Calculations on triclinic Sr₄O₆S₂ [P1] with r2SCAN yield a unit cell volume (72 atoms) of 1288 Å³.
Calculations on trigonal AgIr₂La₆ [P3̄1m] with r2SCAN yield a unit cell volume (Z = 1) of 323.6 Å³.